Simulation summary

crystal; symmetry; functional; result
ZrCr3Mo3P4; No. 187; DFT-PBEsol; volume of the conventional unit cell (11 atoms) 149.0 Å³
CaCu5; No. 191; PW91; "conventional cell volume 91.26 Å³; number of formula units Z 1; volume per atom 15.21 Å³"
RhTi7; No. 225; PET-OMAD-S (machine-learned potential); unit cell volume (32 atoms) 509.5 Å³
Sn4Ta4TeSe3; No. 107; r²SCAN+D3(BJ); "unit cell volume 553.3 Å³; number of atoms in the cell 24; volume per atom 23.05 Å³"